First-principles data

1. Cr₃MnSe₈ in R-3m: r²SCAN-L (remark: doubtful: it includes the strain energy of another functional's geometry) ΔHf -0.60 eV atom⁻¹